DFT results

crystal	symmetry	method	elastic tensor component C46 [GPa]
Ta2O3(SO3)2	P2_1/c	r2SCAN meta-GGA	1.2